## lanthanum platinum silicide (La₂Pt₃Si) (space group Pmm2, orthorhombic)
r2SCAN meta-GGA results
n(Si 3p) per atom summed over filled states: 2.7
occupied Si 3p band centre relative to EF: -3.29 eV

## NbPt₂Se₄Te₂ (space group C2/m, monoclinic)
rVV10 results
bulk modulus B: 39 GPa

## GeBi2Te4 (space group R-3m)
r²SCAN+rVV10 results
theoretical min. direct gap: 0.877 eV
measured: band gap = 0.18 eV

## D0a NbPt₃, under biaxial strain of -0.5% in the (001) plane
DFT (PBEsol) results
theoretical bandgap: 0.00 eV

## Tl(0001) on C(0001) (graphite structure)
r²SCAN+rVV10 results
interfacial spacing d: 3.43 Å

## Ba₆PdAgAu₂ intermetallic (space group R3, rhombohedral)
r2SCAN meta-GGA results
remark: metallic, and in good metals electrons carry most of the heat
K/G: 2.20
longitudinal wave velocity: 2.35 km/s
transverse sound velocity: 1.25 km/s
mean sound speed: 1.40 km/s
Debye temperature TD: 118 K
κL,min: 0.22 W/(m K)

## ordered Ge₀.₃₇₅Sn₀.₆₂₅ (space group R3m, rhombohedral)
r2SCAN meta-GGA results
density of states within about 0.2 eV of the Fermi energy: 0.112 states/eV per atom

## Al2Te3 (space group I41md)
r2SCAN meta-GGA results
median optical transition energy E_med: 5.124 eV

## SrPbWMoO₈ (space group I4̄, tetragonal)
r2SCAN meta-GGA results
hole eff. mass (directional harmonic avg.): 2.068 m0

## zirconium cobalt germanide (ZrCoGe₂) (space group P4/nmm, tetragonal)
MACE-MPA-0 (machine-learned potential) results
formation energy per atom: -0.54 eV atom⁻¹

## Y₂(SO₄)₃ (space group R3̄c, rhombohedral), positive charge carriers (holes)
r²SCAN+SOC results
remark: The holes are so heavy that they may hop rather than move in bands, which the calculation assumes
S (600 K, doping 1e+18 cm⁻³): 829 μV/K
S (600 K, doping 1e+19 cm⁻³): 631 μV/K
S (600 K, doping 1e+20 cm⁻³): 432 μV/K
S (600 K, doping 1e+21 cm⁻³): 235 μV/K

## 4H-SiC (space group P6₃mc, hexagonal), complex of a carbon interstitial and aluminum at the silicon position (Cᵢ–Al(Si))
HSE06 hybrid DFT results
binding energy (p-type limit, EF = Ev, isolated defects minus complex): 1.49 eV
binding energy (EF = Ev + Eg/2, isolated defects minus complex): 0.87 eV
binding energy (n-type limit, EF = Ec, isolated defects minus complex): -0.54 eV
binding energy (neutral defects, isolated defects minus complex): 2.28 eV

## La₂Mg₄PdAg intermetallic (space group Amm2, orthorhombic)
r2SCAN meta-GGA results
Fermi-level density of states: 0.50 per eV per atom

## KBaPSe₄ (space group Pnma, orthorhombic)
r²SCAN+rVV10 results
principal EFG component Vzz at the K site: 1.31 ×10²¹ V/m²
EFG asymmetry parameter η at the K site: 0.64
absolute value of the nuclear quadrupole coupling constant of potassium: 1.91 MHz
highest ν_NQR(K): 1.02 MHz
principal EFG component Vzz at the Ba site: -5.97 ×10²¹ V/m²
EFG asymmetry parameter η at the Ba site: 0.42

## gold oxide (AuO) (space group P2₁/c, monoclinic)
r²SCAN+rVV10 results
formation energy per atom: -0.07 eV atom⁻¹

## vacancy-ordered double perovskite Rb2TiCl6 (space group Fm-3m)
r²SCAN+rVV10 results
electron density-of-states effective mass: 9.1 m0
effective density of states in the conduction band at 300 K: 6.9e+20 per cm³
gap to the next-higher conduction band: 0.00 eV
hole effective mass mp*: 2.0 m0
m*_DOS,h: 7.5 m0
effective density of states in the valence band at 300 K: 5.1e+20 per cm³